{"compound": "ordered Zn2Ga0.5Al0.5", "space_group": "No. 47", "method": "r2SCAN meta-GGA", "distance to the convex hull [meV per atom]": 54, "cohesive energy of the solid [eV atom⁻¹]": 2.00, "density of states at the Fermi level [per eV per atom]": 0.27, "bare Sommerfeld coefficient [mJ/(mol K²)]": 1.92, "ρ_calc [g/cm3]": 6.53}
{"compound": "ZrRuGe2", "space_group": "Pbam", "method": "r2SCAN meta-GGA", "distance to the convex hull [meV per atom]": 0.0, "cohesive energy of the solid [eV atom⁻¹]": 5.59, "density of states at the Fermi level [per eV per atom]": 0.40, "bare Sommerfeld coefficient [mJ/(mol K²)]": 3.76, "ρ_calc [g/cm3]": 8.56}
{"compound": "SrCa7Mn7TiO21", "space_group": "P1", "method": "r²SCAN+U", "distance to the convex hull [meV per atom]": 97, "density of states at the Fermi level [per eV per atom]": 0.08, "bare Sommerfeld coefficient [mJ/(mol K²)]": 7.0, "ρ_calc [g/cm3]": 4.24}
{"compound": "CsCuF5", "space_group": "No. 12", "system": "keeping the CsAgF5 lattice", "method": "PBEsol+DMFT", "electronic specific heat coefficient [mJ/(mol K²)]": 3.185}
{"compound": "Na7Ba14CaN6", "space_group": "No. 167", "method": "r²SCAN+rVV10", "distance to the convex hull [meV per atom]": 0.0, "cohesive energy of the solid [eV atom⁻¹]": 2.97, "density of states at the Fermi level [per eV per atom]": 0.39, "bare Sommerfeld coefficient [mJ/(mol K²)]": 26.0, "ρ_calc [g/cm3]": 3.15}
{"compound": "Sn3Se4", "space_group": "No. 12", "method": "r²SCAN+rVV10", "distance to the convex hull [meV per atom]": 67, "cohesive energy of the solid [eV atom⁻¹]": 3.43, "density of states at the Fermi level [per eV per atom]": 0.37, "bare Sommerfeld coefficient [mJ/(mol K²)]": 6.09, "ρ_calc [g/cm3]": 5.80, "ΔEf with SOC [eV atom⁻¹]": -0.389}
{"compound": "amorphous Se-Sb (20 at.% Sb, balance Se)", "method": "r²SCAN+rVV10", "S_vib at T = 300 K [k_B per atom]": 5.44, "ZPE [meV per atom]": 22.6}
{"compound": "Al2WO5", "space_group": "P21/c", "method": "PET-MAD, harmonic, on a structure that the potential relaxed and DFT didn't", "ω_upper/ω_lower of the lowest phonon gap (MLIP, 1 if none)": 1, "EZP (ML potential) [meV per atom]": 82.0, "vibrational contribution to the entropy at T = 298 K (ML potential) [J/(mol K)]": 108.0}
{"compound": "Ba2CaAg2S4", "space_group": "No. 12", "method": "r²SCAN+rVV10", "phonon entropy at 50 K [J/(mol K)]": 50.4, "phonon entropy at 100 K [J/(mol K)]": 132.3, "phonon entropy at 200 K [J/(mol K)]": 258.3, "phonon entropy at 298 K [J/(mol K)]": 341.1, "phonon entropy at 600 K [J/(mol K)]": 494.1, "phonon entropy at 1000 K [J/(mol K)]": 607.5}
{"compound": "HfAuZn3", "space_group": "No. 62", "method": "r2SCAN meta-GGA", "distance to the convex hull [meV per atom]": 80, "cohesive energy of the solid [eV atom⁻¹]": 3.07, "density of states at the Fermi level [per eV per atom]": 0.38, "bare Sommerfeld coefficient [mJ/(mol K²)]": 4.45, "ρ_calc [g/cm3]": 11.37, "ΔEf with SOC [eV atom⁻¹]": -0.239}
{"compound": "BaGa2SiO6", "space_group": "No. 15", "method": "r2SCAN meta-GGA", "CV at 50 K [J/(mol K)]": 38, "CV at 100 K [J/(mol K)]": 84, "CV at 200 K [J/(mol K)]": 146, "CV at 298 K [J/(mol K)]": 181, "CV at 600 K [J/(mol K)]": 225, "CV at 1000 K [J/(mol K)]": 239}
{"compound": "MgGaAlTe2Se2", "space_group": "No. 5", "method": "r²SCAN+rVV10", "CV at 50 K [J/(mol K)]": 61.6, "CV at 100 K [J/(mol K)]": 109.9, "CV at 200 K [J/(mol K)]": 150.5, "CV at 298 K [J/(mol K)]": 162.4, "CV at 600 K [J/(mol K)]": 171.5, "CV at 1000 K [J/(mol K)]": 173.6}
{"compound": "CuMgVO4", "space_group": "Cmcm", "method": "r2SCAN meta-GGA", "CV at 50 K [J/(mol K)]": 23.1, "CV at 100 K [J/(mol K)]": 57.4, "CV at 200 K [J/(mol K)]": 107.1, "CV at 298 K [J/(mol K)]": 132.3, "CV at 600 K [J/(mol K)]": 160.3, "CV at 1000 K [J/(mol K)]": 169.4}
{"compound": "Sr4AlTaO8", "space_group": "No. 65", "method": "r2SCAN meta-GGA", "CV at 50 K [J/(mol K)]": 49, "CV at 100 K [J/(mol K)]": 132, "CV at 200 K [J/(mol K)]": 232, "CV at 298 K [J/(mol K)]": 281, "CV at 600 K [J/(mol K)]": 328, "CV at 1000 K [J/(mol K)]": 342}
{"compound": "MgMnInO4", "space_group": "No. 91", "method": "r²SCAN+U", "phonon entropy at 50 K [J/(mol K)]": 5.6, "phonon entropy at 100 K [J/(mol K)]": 25.9, "phonon entropy at 200 K [J/(mol K)]": 77.0, "phonon entropy at 298 K [J/(mol K)]": 124.6, "phonon entropy at 600 K [J/(mol K)]": 228.9, "phonon entropy at 1000 K [J/(mol K)]": 314.3}
{"compound": "SnNbMoS6", "space_group": "P3m1", "method": "PBEsol+DMFT", "electronic specific heat coefficient [mJ/(mol K²)]": 10.395}
{"compound": "FeCo5Ni2", "space_group": "No. 139", "method": "r2SCAN meta-GGA", "distance to the convex hull [meV per atom]": 79, "cohesive energy of the solid [eV atom⁻¹]": 4.69, "density of states at the Fermi level [per eV per atom]": 0.95, "bare Sommerfeld coefficient [mJ/(mol K²)]": 17.92, "ρ_calc [g/cm3]": 8.96}
{"compound": "Ti2NiPdCu2In2", "space_group": "P-4m2", "method": "r2SCAN meta-GGA", "distance to the convex hull [meV per atom]": 26, "cohesive energy of the solid [eV atom⁻¹]": 4.18, "density of states at the Fermi level [per eV per atom]": 0.46, "bare Sommerfeld coefficient [mJ/(mol K²)]": 8.72, "ρ_calc [g/cm3]": 8.52}
{"compound": "ScNi4Rh", "space_group": "F-43m", "method": "r2SCAN meta-GGA", "distance to the convex hull [meV per atom]": 50, "cohesive energy of the solid [eV atom⁻¹]": 4.99, "density of states at the Fermi level [per eV per atom]": 1.01, "bare Sommerfeld coefficient [mJ/(mol K²)]": 14.34, "ρ_calc [g/cm3]": 8.48}
{"compound": "La6Mg22Al", "space_group": "No. 225", "method": "r2SCAN meta-GGA", "CV at 50 K [J/(mol K)]": 212, "CV at 100 K [J/(mol K)]": 464, "CV at 200 K [J/(mol K)]": 638, "CV at 298 K [J/(mol K)]": 682, "CV at 600 K [J/(mol K)]": 713, "CV at 1000 K [J/(mol K)]": 719}
{"compound": "HfPd5Si", "space_group": "No. 123", "method": "r2SCAN meta-GGA", "distance to the convex hull [meV per atom]": 0.0, "cohesive energy of the solid [eV atom⁻¹]": 5.32, "density of states at the Fermi level [per eV per atom]": 0.20, "bare Sommerfeld coefficient [mJ/(mol K²)]": 3.29, "ρ_calc [g/cm3]": 11.28, "ΔEf with SOC [eV atom⁻¹]": -0.817}
{"compound": "Ti3W2Zn", "system": "thin film exposing the (110) face, ≈9 Å thick, Ti → Zr substitution at the outermost Ti sites", "method": "PBEsol+DMFT", "electronic specific heat coefficient [mJ/(mol K²)]": 14.712}
{"compound": "HfZrGe", "space_group": "I4/mmm", "method": "r2SCAN meta-GGA", "distance to the convex hull [meV per atom]": 84, "cohesive energy of the solid [eV atom⁻¹]": 5.99, "density of states at the Fermi level [per eV per atom]": 0.61, "bare Sommerfeld coefficient [mJ/(mol K²)]": 4.32, "ρ_calc [g/cm3]": 9.61, "ΔEf with SOC [eV atom⁻¹]": -0.680}
{"compound": "γ-CuI", "space_group": "F-43m", "experiment": "standard entropy = 96.7 J/(mol K) (298 K)", "method": "r²SCAN, harmonic", "upper bound over lower bound of the lowest forbidden phonon frequency range (DFT-r2SCAN, 1 if there is none)": 1, "zero-point energy (ZPE) calculated with r2SCAN [meV per atom]": 18.8, "DFT (r2SCAN) vibrational entropy at T = 298 K [J/(mol K)]": 92.0}